DFT results

crystal  symmetry  case  functional  remark  result
Bi_Si at the 7-fold CoSi2/Si(001) interface  -  1.69×10¹⁴ per cm²  HSE  the contact is strongly strained; the reference site may not be converged; an idealized interface; the same calculation in r2SCAN failed its lab check  ΔE_seg (bulk Si → interface) -0.66 eV; bulk-to-interface segregation energy ΔE_seg (CoSi2 bulk reference) -1.71 eV; partitioning energy (bulk CoSi2 minus bulk Si) 1.05 eV
tetragonal FeMnYP2  I-4m2, tetragonal  -  r²SCAN  -  slope of ln(magnetic moment) vs. ln(volume) 1.77; bulk modulus B 79.6 GPa
Sb2TeSe2  Pnma  -  r2SCAN shifted to the HSE06 gap+SOC  -  calculated E_onset − E_g 0.17 eV; direct absorption edge (α = 10 μm⁻¹) 0.70 eV; α at 589 nm (direct transitions only) 49 per μm; η_max of an ideal 0.5 μm thick solar cell (direct transitions only) 7.1 %
orthorhombic PuBrF2  Cmcm, orthorhombic  -  r²SCAN  -  energy above the convex hull 17 meV per atom; cohesive energy 5.02 eV atom⁻¹; ρ 7.83 g/cm^3; formation energy E_f calculated with spin–orbit coupling (SOC) -3.410 eV atom⁻¹
monoclinic ZnBa2NAs  P21/m, monoclinic  -  r²SCAN  -  min. optical phonon freq. at Γ (imag. as negative) 56.14 1/cm; κ_l,avg (300 K) 2.375 W/(m·K); κ_l,avg (300 K, no isotope scattering) 2.387 W/(m·K)
In0.625Al0.375As0.875Sb0.125/InP on InP(001)  -  -  HSE06+SOC  -  conduction-band edge of InP above that of In0.625Al0.375As0.875Sb0.125 -0.021 eV; valence-band edge of In0.625Al0.375As0.875Sb0.125 above that of InP 0.510 eV; calculated bandgap of In0.625Al0.375As0.875Sb0.125 0.896 eV; calculated bandgap of InP 1.384 eV
Ti3Mo4  I4/mmm  +1.6% biaxial strain in the (001) plane  MS-PBEl  -  mean density of states in a window of roughly ±0.2 eV centred on E_F 1.066 states/eV per atom
tetragonal Hf3Si  I4/mmm, tetragonal  -  r²SCAN  -  worst-axis ρ_0λ 19.1 ×10⁻¹⁶ Ω m²